Calculated properties

Q: What does DFT-PBEsol give for SiC [P4_2/mnm, No. 136]?
A: The unit-cell volume is 86.27 Å³ and the number of atoms in the cell is 8.

Q: What does DFT (LDA) give for hcp Cd?
A: The volume of the conventional unit cell (2 atoms) is 39.60 Å³.

Q: What does PBEsol+D3(BJ) give for ordered Zn0.5Cd0.5O [P4/mmm, No. 123]?
A: The unit cell volume (4 atoms) is 45.43 Å³.

Q: What does r2SCAN+rVV10 give for MoAgAsS [P-3m1, No. 164]?
A: The unit cell volume (8 atoms) is 148.7 Å³.

Task: estimate the DFT (LDA) result for CsCdN3O6 [R3, No. 146].
Answer: unit cell volume (hexagonal axes, Z = 3) 435.4 Å³

Q: What does DFT-r2SCAN give for Nb2Mo3Ni7P11S2 [P3m1, No. 156]?
A: The volume of the unit cell is 351.5 Å³ and the number of atoms in the cell is 25.

Task: estimate the MACE-MPA-0 (machine-learned potential) result for ThSi2 [I4_1/amd, No. 141].
Answer: cell volume V 243.7 Å³ and number of atoms in the cell 12

Task: estimate the MACE-MPA-0 (machine-learned potential) result for CsMnFeCl6 [P312] (remark: not the ground state).
Answer: volume of the conventional unit cell 294.4 Å³, number of formula units Z 1 and volume per atom 32.71 Å³

Task: estimate the DFT-r2SCAN result for Mn2Co [I4/mmm].
Answer: volume of the unit cell 75.42 Å³, number of formula units Z 2 and volume per atom 12.57 Å³

Q: What does DFT-PBEsol give for RbLiBr2 [R-3m]?
A: The unit-cell volume (hexagonal axes) is 344.9 Å³, the number of formula units Z is 3 and the volume per atom is 28.74 Å³.

Task: estimate the AM05 result for TiRhCuAl [F-43m].
Answer: unit cell volume (16 atoms) 218.1 Å³ and volume per atom 13.63 Å³

Q: What does r2SCANh give for Sn2Cd3SSe4 [Imm2, No. 44]?
A: The cell volume V is 631.8 Å³ and the number of atoms in the cell is 20.

Task: estimate the DFT-r2SCAN result for LuTa2C3 [C2/m, No. 12].
Answer: cell volume V (24 atoms) 285.8 Å³ and volume per atom 11.91 Å³

Q: What does DFT-PBE give for PtAs2 [C2/c]?
A: The unit cell volume (12 atoms) is 249.5 Å³ and the volume per atom is 20.79 Å³.

Q: What does PBE+U give for LiNi2Cu3F12 [Cmmm, No. 65]?
A: The unit cell volume (Z = 2) is 414.7 Å³.

Task: estimate the HSE06+D3 result for ScTeCl [Pmmn, No. 59].
Answer: volume of the conventional unit cell 174.6 Å³, number of atoms in the cell 6 and volume per atom 29.11 Å³

Q: What does r2SCAN+U give for FeVMoO7 [P-1, No. 2]?
A: The cell volume (Z = 2) is 365.0 Å³ and the volume per atom is 18.25 Å³.

Q: What does DFT-HSE06 give for Cd4Mg2Se3STe2 [C2]?
A: The unit cell volume (24 atoms) is 710.1 Å³.

Task: estimate the r2SCAN+rVV10 result for K2CeBr4F2 [C2/m].
Answer: volume of the conventional unit cell 505.6 Å³ and number of formula units Z 2

Q: What does DFT-r2SCAN give for Mg6Zn3HgS2Te8 [Cm, No. 8]?
A: The unit-cell volume is 1208 Å³ and the number of atoms in the cell is 40.

Q: What does DFT-r2SCAN give for TlHF2 [R-3m, No. 166]?
A: The cell volume (hexagonal axes, Z = 3) is 231.1 Å³.

Q: What does DFT-r2SCAN give for Ba2MnMoO6 [I4/mmm, No. 139] (remark: not the ground state)?
A: The unit cell volume is 274.0 Å³ and the number of formula units Z is 2.

Q: What does DFT-r2SCAN give for bct Sn [I4/mmm]?
A: The unit cell volume is 54.11 Å³ and the number of atoms in the cell is 2.

Task: estimate the GFN1-xTB (tight binding) result for Pb7STe6 [R-3m, No. 166].
Answer: volume of the conventional unit cell (hexagonal axes) 1217 Å³, number of atoms in the cell 42 and volume per atom 28.98 Å³